DFT results

* FeSeI (Pmn21): r2SCAN+rVV10 D$_{calc}$ 4.84 g/cm³, cohesive energy E$_c$ 3.31 eV atom⁻¹
* monoclinic CaPbLa$_2$O$_6$ (P2$_1$/c): r2SCAN meta-GGA D$_{calc}$ 6.87 g/cm³, E$_{compound}$ − E$_{competing}$ phases 10 meV atom⁻¹, cohesive energy E$_c$ 5.82 eV atom⁻¹
* rhombohedral Mg$_2$P$_3$O$_6$F$_7$ (R32): DFT (PBE) D$_{calc}$ 1.40 g/cm³, E$_{compound}$ − E$_{competing}$ phases -20 meV atom⁻¹, cohesive energy E$_c$ 4.91 eV atom⁻¹
* monoclinic AgPbMgF$_5$ (C2/c): r2SCAN meta-GGA D$_{calc}$ 6.76 g/cm³, E$_{compound}$ − E$_{competing}$ phases 5 meV atom⁻¹, cohesive energy E$_c$ 4.16 eV atom⁻¹
* HfB2 (R-3m): DFT (PBE) D$_{calc}$ 10.18 g/cm³, cohesive energy E$_c$ 6.90 eV atom⁻¹, N(E$_F$) 0.39 per eV per atom; vs observed: HfB2 (P6/mmm): cohesive energy = 7.14 eV per atom (derived from the formation enthalpy); HfB2 (hexagonal, P6/mmm): density = 11.2 g/cm³ (theoretical density)
* HBr2 (P21/c): r2SCAN+rVV10 D$_{calc}$ 3.57 g/cm³, E$_{compound}$ − E$_{competing}$ phases 7 meV atom⁻¹, cohesive energy E$_c$ 1.94 eV atom⁻¹
* orthorhombic Ta$_2$Be$_2$Si (Cmcm): r2SCAN+rVV10 D$_{calc}$ 10.66 g/cm³, E$_{compound}$ − E$_{competing}$ phases 92 meV atom⁻¹, cohesive energy E$_c$ 6.28 eV atom⁻¹, N(E$_F$) 0.18 per eV per atom
* trigonal HgAs$_2$O$_6$ (P$\bar{3}$1m): r2SCAN+rVV10 D$_{calc}$ 7.25 g/cm³, E$_{compound}$ − E$_{competing}$ phases -71 meV atom⁻¹, cohesive energy E$_c$ 3.87 eV atom⁻¹
* cubic Gd$_3$HgN (Pm$\bar{3}$m): r2SCAN meta-GGA D$_{calc}$ 9.98 g/cm³, cohesive energy E$_c$ 4.42 eV atom⁻¹, N(E$_F$) 0.47 per eV per atom
* tetragonal YRu$_2$P$_2$ (I4/mmm): DFT (PBEsol) D$_{calc}$ 7.69 g/cm³, N(E$_F$) 0.37 per eV per atom
* trigonal TaW$_2$ (P$\bar{3}$m1): r2SCAN meta-GGA D$_{calc}$ 18.45 g/cm³, cohesive energy E$_c$ 8.05 eV atom⁻¹, N(E$_F$) 0.40 per eV per atom
* tetragonal Li$_3$Pd$_4$Pb (I4/mmm): r2SCAN meta-GGA D$_{calc}$ 9.21 g/cm³, E$_{compound}$ − E$_{competing}$ phases -10 meV atom⁻¹, cohesive energy E$_c$ 3.43 eV atom⁻¹, N(E$_F$) 0.21 per eV per atom
* tetragonal TlAgF$_6$ (P4$_2$/m): r2SCAN meta-GGA D$_{calc}$ 7.14 g/cm³, cohesive energy E$_c$ 2.79 eV atom⁻¹
* monoclinic Mn$_2$Fe$_3$VO$_8$ (Cm): r2SCAN+U D$_{calc}$ 4.90 g/cm³, E$_{compound}$ − E$_{competing}$ phases 29 meV atom⁻¹
* monoclinic CaFe$_2$F$_6$ (C2/m): r2SCAN+U D$_{calc}$ 3.64 g/cm³
* orthorhombic ZrCl$_4$ (Imma): r2SCAN+D4 D$_{calc}$ 2.81 g/cm³, E$_{compound}$ − E$_{competing}$ phases 77 meV atom⁻¹; vs observed: ZrCl4 (phase not stated): density = 2.8 g/cm³ (monoclinic)
* tetragonal Li$_2$MgZnSb$_2$ (P$\bar{4}$m2): r2SCAN meta-GGA D$_{calc}$ 4.21 g/cm³, E$_{compound}$ − E$_{competing}$ phases 18 meV atom⁻¹, cohesive energy E$_c$ 2.46 eV atom⁻¹
* trigonal SmIr$_2$P$_2$ (P3$_1$21): r2SCAN meta-GGA D$_{calc}$ 10.93 g/cm³, E$_{compound}$ − E$_{competing}$ phases 48 meV atom⁻¹, N(E$_F$) 0.67 per eV per atom
* cubic Zr$_3$Ta$_5$V$_{16}$ (P$\bar{4}$3m): r2SCAN meta-GGA D$_{calc}$ 8.91 g/cm³, E$_{compound}$ − E$_{competing}$ phases 63 meV atom⁻¹, cohesive energy E$_c$ 5.51 eV atom⁻¹, N(E$_F$) 1.65 per eV per atom
* orthorhombic Ca$_3$VN$_3$ (Cmcm): r2SCAN meta-GGA D$_{calc}$ 3.20 g/cm³, E$_{compound}$ − E$_{competing}$ phases -38 meV atom⁻¹, cohesive energy E$_c$ 4.88 eV atom⁻¹
* CsRh2S2 (I4/mmm): DFT (PBE) D$_{calc}$ 5.77 g/cm³, cohesive energy E$_c$ 4.17 eV atom⁻¹, N(E$_F$) 1.12 per eV per atom
* cubic LiMgIrAl (F$\bar{4}$3m): r2SCAN meta-GGA D$_{calc}$ 7.20 g/cm³, E$_{compound}$ − E$_{competing}$ phases -5 meV atom⁻¹, cohesive energy E$_c$ 4.09 eV atom⁻¹, N(E$_F$) 0.31 per eV per atom
* Hg3Ta2Se4 (R-3m): r2SCAN+D4 D$_{calc}$ 9.73 g/cm³, E$_{compound}$ − E$_{competing}$ phases 6 meV atom⁻¹
* tetragonal LiYVO$_4$ (P$\bar{4}$2$_1$m): r2SCAN+U D$_{calc}$ 4.52 g/cm³, E$_{compound}$ − E$_{competing}$ phases 44 meV atom⁻¹
* monoclinic GdS$_2$ (P2$_1$/c): DFT (PBE) D$_{calc}$ 5.90 g/cm³, E$_{compound}$ − E$_{competing}$ phases -1 meV atom⁻¹, cohesive energy E$_c$ 5.02 eV atom⁻¹; vs observed: GdS2 (phase not stated): density = 5.98 g/cm³ (x-ray)
* rhombohedral ZrGeC$_2$ (R3m): r2SCAN meta-GGA D$_{calc}$ 5.440 g/cm³, mean nearest-neighbor separation 2.050 Å, a 3.403 Å, lattice parameter c 17.16 Å, average nearest-neighbor distance at the 4-coordinate Ge site 2.048 Å
* tetragonal Bi$_2$CuO$_2$Br$_3$ (P$\bar{4}$): vdW-DF3-opt2 D$_{calc}$ 7.18 g/cm³, E$_{compound}$ − E$_{competing}$ phases 27 meV atom⁻¹
* TbMgNi2Sb2 (R3m): r2SCAN meta-GGA D$_{calc}$ 7.54 g/cm³, N(E$_F$) 0.394 per eV per atom
* PbIF (P4/nmm): vdW-DF-cx D$_{calc}$ 7.53 g/cm³
* orthorhombic SrCaCu (Pnma): DFT (PBE) D$_{calc}$ 3.28 g/cm³, E$_{compound}$ − E$_{competing}$ phases 57 meV atom⁻¹, cohesive energy E$_c$ 2.39 eV atom⁻¹, N(E$_F$) 0.75 per eV per atom
* tetragonal Rb$_2$KO(NO$_2$) (I4cm): r2SCAN meta-GGA D$_{calc}$ 3.04 g/cm³, cohesive energy E$_c$ 3.28 eV atom⁻¹
* orthorhombic RbP$_2$N$_3$S (Pma2): r2SCAN+rVV10 D$_{calc}$ 3.34 g/cm³, E$_{compound}$ − E$_{competing}$ phases 187 meV atom⁻¹, cohesive energy E$_c$ 4.24 eV atom⁻¹